First-principles data

Task: estimate the HSE06 result for Ti6Al6Mg11O32 (C2/m, no. 12).
Answer: magnetic moment 0.0 μB/atom

Q: What does r2SCAN give for La2YRhO6 (Pc)?
A: The magnetic moment is 0.0 μB/atom.

Q: What does r2SCAN give for Ga7PdBa2 (P-4m2, no. 115)?
A: The magnetic moment is 0.0 μB/atom.

Task: estimate the r2SCAN result for NbTiZn2O6 (R-3, no. 148).
Answer: magnetic moment 0.0 μB/atom

Task: estimate the r2SCAN+U result for V3O4F2 (P-1).
Answer: magnetic moment 0.6 μB/atom

Q: What does PBEsol give for NiCo3 (C2/m, no. 12)?
A: The magnetic moment is 1.4 μB/atom.

Task: estimate the r2SCAN result for V7S8 (P-1, no. 2).
Answer: magnetic moment 0.2 μB/atom

Q: What does HSE06 give for Pb2MnSc3 (P-3m1, no. 164)?
A: The magnetic moment is 0.4 μB/atom.

Task: estimate the r2SCAN result for BiMn2S (C2/m, no. 12).
Answer: magnetic moment 2.2 μB/atom

Q: What does AM05 give for Co2LiSi (Fm-3m, no. 225) (lattice parameters set to MnCo2Si values)?
A: The magnetic moment is 0.0 μB/atom.

Task: estimate the r2SCAN result for ZnMn2Nb3 (P4/mmm, no. 123).
Answer: magnetic moment 0.0 μB/atom

Task: estimate the r2SCAN+U result for K2Mn(SO4)2·2H2O (P-1, no. 2) (remark: in its own antiferromagnetic order).
Answer: magnetic moment 0.0 μB/atom

Task: estimate the HSE06 result for the CuPt3Mn(1 1 0) surface (Cmcm, no. 63) (7.6-Å-thick slab) (remark: not the ground state).
Answer: magnetic moment 1.0 μB/atom

Task: estimate the r2SCAN result for AlMn2PN4 (I-4, no. 82).
Answer: magnetic moment 0.0 μB/atom

Task: estimate the PBEsol result for FeLaSe3 (Pnma, no. 62).
Answer: magnetic moment 0.5 μB/atom

Task: estimate the r2SCAN result for FeRe4Hf9 (P63/mmc, no. 194).
Answer: magnetic moment 0.0 μB/atom